Simulation summary

r2SCAN+rVV10 predicts that ZrSeS on GeSe (remark: unreliable, as it has next to no gap) has a binding energy E<sub>b</sub> of 17.40 meV/Å², an interface spacing of 3.206 angstrom and an interlayer dipole step of 0.235 eV.